Computed values

Task: estimate the WC result for AlB2-type chromium diboride.
Answer: unit cell volume (3 atoms) 22.42 Å³ and volume per atom 7.474 Å³